Computed values

With r²SCAN+rVV10, we obtain for AgBi2CuSe4 in Pmn21 an E_f of -0.20 eV per atom.
With LDA, we obtain for Mg2Cd5Te7 in Imm2 (remark: doubtful: it includes the strain energy of another functional's geometry) an E_f of -0.49 eV per atom.